Computed values

We ran HSE06 on TaVN2 in Pmm2 and found that its volume is 9.6 Å³/atom.

When Ba3Nb32VO56 in P1 is calculated with r²SCAN, the theoretical band gap is 0.20 eV.

We ran r²SCAN on Nb5Sb4 in I4/m and found that its magnetic moment is 0.00 μB/atom.

We ran r²SCAN on BiTa3(PO4)6 in R3 and found that its elastic constant (C15) is -1.3 GPa.